Calculated properties

GeCu2O4 (Fddd, orthorhombic), under biaxial strain of +2% in the (110) plane | PBEsol+DMFT | maximum PM-phase persistent d-shell moment: 0.855 μB | maximum short-time (τ = 0) d-shell moment: 0.940 μB
TaTi2Si3 (P2/m, monoclinic) | PBEsol+DMFT | maximum PM-phase persistent d-shell moment: 0.123 μB | maximum short-time (τ = 0) d-shell moment: 1.607 μB | ratio of the quasiparticle effective mass to the band mass: 1.102
YFeSi (P4/nmm), (100) surface, 10.0 Å film | PBEsol+DMFT | maximum PM-phase persistent d-shell moment: 1.094 μB | maximum short-time (τ = 0) d-shell moment: 1.933 μB | ratio of the quasiparticle effective mass to the band mass: 1.815
V2B (I4/mcm), at 20 GPa | PBEsol+DMFT | maximum PM-phase persistent d-shell moment: 0.097 μB | maximum short-time (τ = 0) d-shell moment: 1.790 μB | ratio of the quasiparticle effective mass to the band mass: 1.187
δ-Ni2Al3 | PBEsol+DMFT | maximum PM-phase persistent d-shell moment: 0.026 μB | maximum short-time (τ = 0) d-shell moment: 0.939 μB | ratio of the quasiparticle effective mass to the band mass: 1.101
CuCa2O3 (Immm, orthorhombic) | PBEsol+DMFT | maximum PM-phase persistent d-shell moment: 0.751 μB | maximum short-time (τ = 0) d-shell moment: 0.906 μB
NiY2As2 (P63/mmc, hexagonal) | PBEsol+DMFT | maximum PM-phase persistent d-shell moment: 0.020 μB | maximum short-time (τ = 0) d-shell moment: 0.954 μB
GaMnInF6 (P312, trigonal), under biaxial strain of +1.5% in the (0001) plane | PBEsol+DMFT | maximum PM-phase persistent d-shell moment: 4.924 μB | maximum short-time (τ = 0) d-shell moment: 4.932 μB
(110)-oriented ZnIr3Fe2 surface (P4/mmm, tetragonal), 7.6 Å thick layer | PBEsol+DMFT | maximum PM-phase persistent d-shell moment: 2.372 μB | maximum short-time (τ = 0) d-shell moment: 2.693 μB
NiSeO3 (Pnma, orthorhombic), under biaxial strain of -1.5% in the (001) plane | PBEsol+DMFT (remark: not the ground state) | maximum PM-phase persistent d-shell moment: 1.885 μB | maximum short-time (τ = 0) d-shell moment: 1.918 μB
Ga4Co3Pt (R3, rhombohedral) | PBEsol+DMFT | maximum PM-phase persistent d-shell moment: 0.398 μB | maximum short-time (τ = 0) d-shell moment: 1.434 μB | ratio of the quasiparticle effective mass to the band mass: 1.653
wolframite-type WNiO4 | PBEsol+DMFT (remark: not the ground state) | maximum PM-phase persistent d-shell moment: 1.837 μB | maximum short-time (τ = 0) d-shell moment: 1.886 μB